{"compound": "Nb2WB6", "space_group": "P6/mmm", "method": "r2SCAN", "unit cell volume (Z = 1) [Å³]": 81.45, "volume per atom [Å³]": 9.050}
{"compound": "Zr2Ti3N5", "space_group": "R-3m", "method": "PBEsol", "unit cell volume (hexagonal axes, 30 atoms) [Å³]": 309.4}
{"compound": "Pb2F3Cl", "space_group": "R3m", "method": "SevenNet-0 (machine-learned potential)", "unit cell volume (hexagonal axes) [Å³]": 391.2, "number of atoms in the cell": 18, "volume per atom [Å³]": 21.73}
{"compound": "Zr5Ta3Co2Ni2", "space_group": "Cm", "method": "EAM (force field)", "unit cell volume (Z = 2) [Å³]": 408.1}
{"compound": "Zr2FeZn3", "space_group": "R-3m", "method": "PBEsol", "unit cell volume (hexagonal axes, 18 atoms) [Å³]": 277.7}
{"compound": "Mo6PtNi2", "space_group": "P-3m1", "method": "PET-OMat-S (machine-learned potential)", "unit cell volume (Z = 1) [Å³]": 133.7}
{"compound": "CsRb2Hf3Ge3TaO16", "space_group": "Cm", "method": "PBE0", "unit cell volume [Å³]": 1105, "number of formula units Z": 2, "volume per atom [Å³]": 21.25}
{"compound": "RbAuTe", "space_group": "Pmma", "method": "PET-OMat-S (machine-learned potential)", "remark": "doubtful: it relaxed to a cell whose proportions differ from the given one's by over 8%", "unit cell volume [Å³]": 235.8, "number of formula units Z": 2, "volume per atom [Å³]": 39.30}
{"compound": "EuSi7N10", "space_group": "Pc", "method": "r2SCAN", "unit cell volume (36 atoms) [Å³]": 424.8}
{"compound": "CoPd7Pt", "space_group": "Imm2", "method": "PET-OMat-S (machine-learned potential)", "unit cell volume [Å³]": 268.4, "number of atoms in the cell": 18}
{"compound": "Ni2WO5", "space_group": "P-1", "method": "r2SCAN+rVV10", "unit cell volume [Å³]": 329.3, "number of formula units Z": 4, "volume per atom [Å³]": 10.29}
{"compound": "Na3Cu3P2S8", "space_group": "P1", "method": "PET-OMat-S+D3(BJ) (machine-learned potential)", "unit cell volume (Z = 1) [Å³]": 310.4}
{"compound": "Zr2HfC2N", "space_group": "P-3m1", "method": "OFR2", "unit cell volume (6 atoms) [Å³]": 74.49, "volume per atom [Å³]": 12.41}
{"compound": "MgZn3Hg2S5Se", "space_group": "Cm", "method": "HSE06", "unit cell volume [Å³]": 546.7, "number of atoms in the cell": 24, "volume per atom [Å³]": 22.78}
{"compound": "TiAu2", "space_group": "P4/nmm", "method": "vdW-DF-C09", "unit cell volume (Z = 2) [Å³]": 99.93}
{"compound": "AcCuS2", "space_group": "P4/nmm", "method": "r2SCAN", "unit cell volume [Å³]": 173.4, "number of atoms in the cell": 8}
{"compound": "CrVCoSi", "space_group": "F-43m", "method": "r2SCAN-L", "unit cell volume (16 atoms) [Å³]": 181.1, "volume per atom [Å³]": 11.32}
{"compound": "Ti", "space_group": "Im-3m", "method": "spline MEAM (force field)", "unit cell volume (2 atoms) [Å³]": 35.01, "volume per atom [Å³]": 17.51}
{"compound": "BaHfN2", "space_group": "I-42d", "method": "optB86b-vdW", "unit cell volume (Z = 4) [Å³]": 301.8}
{"compound": "VTe2", "space_group": "R3m", "method": "optPBE-vdW", "unit cell volume (hexagonal axes, Z = 3) [Å³]": 243.2}
{"compound": "Mg4ScAlO7", "space_group": "P63/mmc", "method": "rigid-ion Morse (force field)", "unit cell volume (26 atoms) [Å³]": 295.2, "volume per atom [Å³]": 11.36}
{"compound": "Sr5Ru4O15", "space_group": "P-3c1", "method": "r2SCAN", "unit cell volume [Å³]": 601.4, "number of atoms in the cell": 48}
{"compound": "V2MnOs", "space_group": "P4/mmm", "method": "r2SCAN", "unit cell volume [Å³]": 50.50, "number of formula units Z": 1}
{"compound": "CuZnS2", "space_group": "Pmc2_1", "method": "SevenNet-l3i5 (machine-learned potential)", "unit cell volume (Z = 2) [Å³]": 152.1, "volume per atom [Å³]": 19.01}